When Rb2BeTe2 (space group #72) is calculated with r2SCAN+rVV10, the electron density of states mass is 1.1 m_e, the effective density of conduction states at 300 K is 2.9e+19 per cm³, the distance to the next conduction band is 0.33 eV, the hole mass is 1.5 m_e, the hole density of states mass is 1.9 m_e and the effective density of valence states at 300 K is 6.5e+19 per cm³.
We ran HSE06 on cubic PbZrO3 (space group Pm-3m) and found that its calculated smallest direct gap is 3.502 eV and its median energy of the optical transitions is 7.050 eV.
When a (001)-oriented Y4ZrN5 surface (space group #87) (Y4ZrN5-terminated, with Y4ZrN5 beneath) is calculated with r2SCAN, the tensile surface stress averaged over directions is 2.4 N/m.
When MnVF5 (space group #15) is calculated with r2SCAN+U, the elastic constant (C44) is 19.4 GPa, the elastic constant (C55) is 62.3 GPa, the elastic constant (C66) is 14.5 GPa, the elastic constant (C15) is 59.0 GPa, the elastic constant (C25) is -21.7 GPa and the elastic constant (C35) is -18.3 GPa.
When K2TbErSe4 (space group #10) is calculated with r2SCAN+rVV10 (remark: 4f levels left out), the energy above hull is 0.0 meV/atom and the density is 5.29 g/cm³.
We ran r2SCAN+rVV10 on Ag6BiCl12 (space group #148) and found that its mean Bader charge (Ag) is 0.76 e, its mean Bader charge (Bi) is 1.74 e and its mean Bader charge (Cl) is -0.52 e.
When LiBe4H3(BH4)6 (space group #81) is calculated with r2SCAN, the energy of formation is -0.14 eV/atom.
When a (001)-oriented Sr3Cu2Sc2O5S2 surface (space group #139) (terminated by half a layer of Cu, with S beneath, from the bulk band edges) is calculated with HSE06, the surface electron affinity is 2.52 eV.